CoPt2Al4 (space group R-3m) | PBEsol+DMFT | γ_el: 2.828 mJ/(mol K²)
ZrCrSi4C6 (space group Pmm2) | PBEsol+DMFT | γ_el: 9.66 mJ/(mol K²)
HfTiC (space group Pmn21) | PBEsol+DMFT | γ_el: 4.854 mJ/(mol K²)
VZnGa2 (space group I-4m2), -1.2% uniaxial strain along [001] | PBEsol+DMFT | γ_el: 6.856 mJ/(mol K²)
vanadium(IV) sulfide (VS2) (space group P-3m1) | PBEsol+DMFT | γ_el: 7.212 mJ/(mol K²)
PdAu4Ag (space group F-43m) | PBEsol+DMFT | γ_el: 4.008 mJ/(mol K²)
PtPd2In (space group P4/mmm) | PBEsol+DMFT | γ_el: 5.556 mJ/(mol K²)
Ti2NiP(001) surface (space group P2_1/m), 12.9 Å film | PBEsol+DMFT | γ_el: 12.536 mJ/(mol K²)
cubic molybdenum monocarbide (MoC) | PBEsol+DMFT | γ_el: 3.048 mJ/(mol K²); vs expt.: MoC (phase not stated): Sommerfeld coefficient = 4.4 mJ/(mol K²) (nearly stoichiometric, composition closest to 1:1)
VTi5C6 (space group C2/m), -0.75% biaxial strain in the (100) plane | PBEsol+DMFT | γ_el: 7.55 mJ/(mol K²)
MoCoNi2(001) surface (space group Cmcm), 4.1 Å film | PBEsol+DMFT | γ_el: 5.072 mJ/(mol K²)
NbCo3 (space group Fmmm) | PBEsol+DMFT | γ_el: 33.244 mJ/(mol K²)
VFeGaC (space group P-3m1) | PBEsol+DMFT | γ_el: 26.992 mJ/(mol K²)
Cr7Ni (space group Im-3m) | PBEsol+DMFT | γ_el: 20.808 mJ/(mol K²)
Cr3S4 (space group R-3), at 8 GPa | PBEsol+DMFT | γ_el: 12.922 mJ/(mol K²)
TiOsPb (space group Cmcm) | PBEsol+DMFT | γ_el: 4.980 mJ/(mol K²)
Ti2TaV3C4 (space group P-3m1), at 12 GPa | PBEsol+DMFT | γ_el: 20.63 mJ/(mol K²)
PdGaO2 (space group R-3m) | PBEsol+DMFT | γ_el: 1.508 mJ/(mol K²)
V3Co4Ga (space group Fmmm) | PBEsol+DMFT | γ_el: 81.84 mJ/(mol K²)
Ni8P(110) surface (space group I4/mmm), 10.3 Å film | PBEsol+DMFT | γ_el: 94.95 mJ/(mol K²)
Fe6GaGe (space group P-6m2) | PBEsol+DMFT | γ_el: 220.24 mJ/(mol K²)
Mg5TiSn2 (space group C222) | PBEsol+DMFT | γ_el: 21.752 mJ/(mol K²)
Co4Pt3Ni(010) surface (space group Immm), 3.7 Å film | PBEsol+DMFT | γ_el: 217.44 mJ/(mol K²)
ZrNi2Si2 (space group I4/mmm), +6.75% shear strain between [100] and [001] | PBEsol+DMFT | γ_el: 6.535 mJ/(mol K²)
delta′-niobium(III) nitride (NbN), +1.5% uniaxial strain along [11-20] | PBEsol+DMFT | γ_el: 1.056 mJ/(mol K²); vs expt.: unstrained NbN (phase not stated): Sommerfeld coefficient = 2.6 mJ/(mol K²) (low-temperature specific heat)
LiVPtZn (space group F-43m) | PBEsol+DMFT | γ_el: 0.372 mJ/(mol K²)
TaNb2Au6 (space group R-3m), at 8 GPa | PBEsol+DMFT | γ_el: 6.696 mJ/(mol K²)
Pt5Ni4, slab model of the (001) surface, about 8 Å thick ({210} on the underlying cubic axes), with Ir for the outermost Ni | PBEsol+DMFT | γ_el: 48.564 mJ/(mol K²)
Ni2Ga2Sn (space group P-3m1), -4.5% biaxial strain in the (0001) plane | PBEsol+DMFT | γ_el: 3.930 mJ/(mol K²)
VW2S6 (space group Cm) | PBEsol+DMFT | γ_el: 11.781 mJ/(mol K²)
ZrTiVS6 (space group Cm), on the lattice of ZrTiVSe6 | PBEsol+DMFT | γ_el: 55.638 mJ/(mol K²)
Nb3MnFe2 (space group P4/mmm) | PBEsol+DMFT | γ_el: 46.062 mJ/(mol K²)